DFT results

According to r²SCAN+rVV10, cubic MgS(100)/tetragonal BaTiO3(100) has an ideal work of separation of 0.657 J/m2, a shortest nearest-neighbour distance across the interface of 2.17 Å and an interface dipole potential of 0.216 eV.